Calculated properties

We ran PBEsol on rhombohedral LiNaNbO6Ta [R3] and found that its unit-cell volume (hexagonal axes) is 340.3 Å³ and its number of atoms in the cell is 30.
We ran PET-OMAD-S (machine-learned potential) on orthorhombic Hf3In2Ti3 [C222] and found that its conventional cell volume (16 atoms) is 309.4 Å³.